Calculated properties

Calculations on intermetallic Sc3RuAg2 in P4/mmm (uniaxial strain ∥ [001]: -1%) with DFT-PBEsol yield a lowest zone-center optical phonon frequency (negative if imaginary) of 78.32 cm⁻¹. With PET-OMat-S (machine-learned potential), we obtain for MnSTe in F-43m (at the lattice parameters of ReSTe) a lowest zone-center optical phonon frequency (negative if imaginary) of 82.28 cm⁻¹. Calculations on ZrNbGa2Sb2 (zirconium niobium gallium antimonide) in P4mm with DFT-PBEsol yield a lowest zone-center optical phonon frequency (negative if imaginary) of 82.16 cm⁻¹. With PET-OMAD-S (machine-learned potential), we obtain for La2PtZnSi2 (lanthanum platinum zinc silicide) in P-6m2 a lowest zone-center optical phonon frequency (negative if imaginary) of -38.39 cm⁻¹.